Calculated properties

Na₃YC₃O₉ (Ama2) was studied in r2SCAN, where its K/G equals 2.12, its longitudinal speed of sound equals 6.23 km s⁻¹, its vt equals 3.35 km s⁻¹, its Debye sound velocity vD equals 3.74 km s⁻¹, its Debye temperature θD equals 490 K and its amorphous limit of the lattice thermal conductivity equals 1.4 W m-1 K-1.
Within r2SCAN, a (131) slab of Sc₆SiSe₅ (C2/m) is found to have a work function Φ of 3.10 eV.
Mn on Ge's site in GeSiS4 (I-4) was studied in r2SCAN with HSE06 band edges, where its (+1/0) defect level above the top of the valence band equals 0.76 eV, its (+1/0) defect level below the bottom of the conduction band equals 2.82 eV, its (0/−1) defect level above the top of the valence band equals 1.47 eV, its (0/−1) defect level below the bottom of the conduction band equals 2.11 eV, its (−1/−2) defect level above the top of the valence band equals 2.54 eV and its (−1/−2) defect level below the bottom of the conduction band equals 1.04 eV.
Sr2MgSb2 (Cmc21) (-0.8% uniaxial strain along [001]) was studied in PBEsol, where its elastic strain energy equals 0.144 meV atom⁻¹ and its longitudinal stress in uniaxial tension (+) or compression (−) equals -0.175 GPa.